{"formula": "CuC3N3H4Br", "sg": "P-1", "xc": "HSE06", "high-frequency dielectric constant": 3.06, "refractive index (RI)": 1.75, "n_max − n_min": 0.176, "reflectance R (hν < Eg)": 0.074, "high-frequency polarizability α∞ [Å³ per formula unit]": 13.7}
{"formula": "KUO2(NO3)3", "sg": "C2/c, no. 15", "xc": "r2SCAN shifted to the HSE06 gap", "zero-frequency electronic refractive index": 1.66, "high-frequency dielectric constant": 2.77, "optical constant n at 589 nm": 1.69, "static electronic birefringence": 0.162, "589 nm birefringence": 0.181, "νd": 36}
{"formula": "KCaNpCl6", "sg": "P-31c", "xc": "r2SCAN+rVV10", "volume per atom [Å³ per atom]": 31.4}
{"formula": "CaMn2P2", "sg": "P-3m1, no. 164", "xc": "r2SCAN", "average QTAIM atomic volume of Ca [Å3]": 13.6, "average QTAIM atomic volume of Mn [Å3]": 13.6, "average QTAIM atomic volume of P [Å3]": 28.2}
{"formula": "P-6m2 WC(11-20)/P63/mmc BaAgSb(0001) stack", "xc": "r2SCAN+rVV10", "remark": "this method failed a lab check: work of separation", "interfacial work of separation [J/m²]": 1.04}
{"formula": "Hf5ZnSn3", "sg": "P63/mcm, no. 193", "xc": "r2SCAN", "absorption cross section per unit volume of a small sphere in water from 400 to 700 nm [μm²/μm³]": 14, "absorption cross section per unit volume of a small sphere in water from 700 to 1350 nm [μm²/μm³]": 5.8}
{"formula": "monolayer WS2 on Au(100)", "xc": "r2SCAN+rVV10", "unrelaxed W_sep [J/m²]": 0.654, "height of the monolayer above the substrate surface [Å]": 2.78, "work function Φ of the contact [eV]": 5.19, "vacuum-level shift ΔE_vac upon sheet adsorption [eV]": -0.492}
{"formula": "SrAlGeF", "sg": "P4/nmm, no. 129", "case": "at 300 kelvin", "xc": "r2SCAN", "remark": "metallic, and in good metals electrons carry most of the heat; the lattice part leaves out scattering by electrons, so may be too high", "phononic part of the thermal conductivity for heat flow along the crystallographic a axis [W/(m·K)]": 8.1, "κ_lat (b axis) [W/(m·K)]": 8.1, "κph ∥ c [W/(m·K)]": 3.4}
{"formula": "La2IrGa", "sg": "P21/m, no. 11", "xc": "r2SCAN", "unscreened free-carrier plasma energy ħω_p [eV]": 3.24, "lowest of the three principal unscreened plasma energies [eV]": 2.80, "lowest volume plasmon energy Ep [eV]": 12.37, "localized surface plasmon resonance quality factor −ε1/ε2 at 633 nm": 0.18, "solar-weighted absorptance of an optically thick sample [%]": 41, "luminous transmittance T_lum for a 10 nm thin film [%]": 35}
{"formula": "Ti3Ir2Zn", "sg": "P4/mmm, no. 123", "xc": "r2SCAN", "electric field gradient Vzz at Zn [×10²¹ V/m²]": 1.23, "η of the EFG at Zn": 0.00, "magnitude of the Zn quadrupole coupling constant [MHz]": 3.64, "maximum zinc nuclear quadrupole resonance (NQR) frequency [MHz]": 1.09}
{"formula": "Cu2Au5Ga", "sg": "I4/mmm", "xc": "r2SCAN", "CIELAB lightness": 84, "a* coordinate in CIELAB color space": 3, "CIELAB b*": 5, "metric chroma C*ab": 6}
{"formula": "Ba2CaZn3F12", "sg": "R-3m, no. 166", "xc": "r2SCAN", "conduction-band density-of-states effective mass [m_e]": 0.52, "effective conduction band density of states (300 K) [per cm³]": 9.3e+18, "energy offset of the second conduction band from the first [eV]": 1.45, "hole effective mass [m_e]": 1.9, "effective hole mass for density of states calculations [m_e]": 4.4, "valence band effective density of states Nv at 300 K [per cm³]": 2.3e+20}
{"formula": "Aea2 Si2CN4(100) on Pnna GeAsSe(001)", "xc": "r2SCAN+rVV10", "interfacial work of separation [J/m²]": 0.277, "shortest distance across the interface [Å]": 1.87, "interfacial dipole [eV]": 0.363}
{"formula": "RbAg2PS4", "sg": "I-42m, no. 121", "xc": "HSE06@PBE", "theoretical Eg [eV]": 2.33}
{"formula": "SrAu2Zn5", "sg": "Immm, no. 71", "xc": "r2SCAN", "theoretical band gap including spin-orbit coupling [eV]": 0.00}
{"formula": "Ca3Al2Si3O12", "sg": "Ia-3d, no. 230", "xc": "r2SCANh", "remark": "without LO-TO splitting", "maximum zone-center phonon frequency (no LO-TO splitting) [cm⁻¹]": 1022}
{"formula": "CaRhSb", "sg": "Pnma, no. 62", "xc": "r2SCAN", "real part of the dielectric function at 633 nm": 0.64, "dielectric loss factor ε″ at 633 nm wavelength": 6.8}
{"formula": "Pm-3m Ni3Ge(110) on C2/c YNbO4(010)", "xc": "r2SCAN+rVV10", "remark": "this method failed a lab check: work of separation", "interfacial work of separation [J/m²]": 1.51}
{"formula": "HoCuIn", "sg": "P-62m, no. 189", "xc": "r2SCAN", "u_rms,∥c(Ho, 298 K) [Å]": 0.085, "rms thermal displacement of Ho atoms normal to the c axis at 298 K [Å]": 0.086, "u_rms,∥c(Cu, 298 K) [Å]": 0.109, "rms thermal displacement of Cu atoms normal to the c axis at 298 K [Å]": 0.091, "u_rms,∥c(In, 298 K) [Å]": 0.095, "rms thermal displacement of In atoms normal to the c axis at 298 K [Å]": 0.083}
{"formula": "LuCu4Al", "sg": "Cmmm, no. 65", "xc": "r2SCAN", "electric field gradient Vzz at Lu [×10²¹ V/m²]": 12.3, "η of the EFG at Lu": 0.18, "magnitude of the Lu quadrupole coupling constant [MHz]": 1035, "maximum lutetium nuclear quadrupole resonance (NQR) frequency [MHz]": 221, "electric field gradient Vzz at Al [×10²¹ V/m²]": 1.23, "η of the EFG at Al": 0.35}
{"formula": "Y3InO6", "sg": "R-3, no. 148", "case": "at 300 kelvin", "xc": "r2SCAN", "cubic-to-harmonic force ratio in percent at classical thermal displacements": 15, "percent 4-phonon contribution to τ⁻¹ of heat-carrying phonons": 2, "coherence contribution to lattice thermal conductivity in percent": 4}
{"formula": "Pd2CuAl3", "sg": "P4/mmm, no. 123", "xc": "r2SCAN", "spectral reflectance R(λ) at 450 nm [%]": 52, "spectral reflectance R(λ) at 550 nm [%]": 49, "spectral reflectance R(λ) at 633 nm [%]": 49, "spectral reflectance R(λ) at 650 nm [%]": 54}
{"formula": "K2ZnCoO4", "sg": "Pc", "xc": "r2SCAN", "ρ_calc [g/cm3]": 3.54, "energy relative to the most stable decomposition products [meV per atom]": 51, "energy of cohesion [eV atom⁻¹]": 3.89}
{"formula": "ordered Cs2Hg1.5Cd1.5Te3S", "sg": "C2, no. 5", "xc": "HSE06", "theoretical Eg [eV]": 2.13}